With DFT-r2SCAN, we obtain for tetragonal intermetallic Mg₃Pd₁₂Sn (P4/mmm) a V/N of 15.4 Å3/atom.

With r2SCAN+rVV10, we obtain for monoclinic rubidium magnesium mercury bromide RbMgHgBr₅ (C2/c) a V/N of 32.2 Å3/atom.

With DFT-PBEsol, we obtain for tetragonal Sr₄OSe₃ (P4/mmm) a V/N of 27.0 Å3/atom.

With DFT-r2SCAN, we obtain for CdZnPdF6 (P-31c) a V/N of 13.4 Å3/atom.